formula	symmetry	theory	result
hexagonal Ta4NbS8 (tantalum niobium sulfide)	P63/mmc, No. 194	r2SCAN meta-GGA	magnetic moment on the niobium atom 1.02 Bohr magnetons
monoclinic Na3Ce2ScS6 (sodium cerium scandium sulfide)	C2/m, No. 12	r2SCAN meta-GGA	magnetic moment on the cerium atom 0.99 Bohr magnetons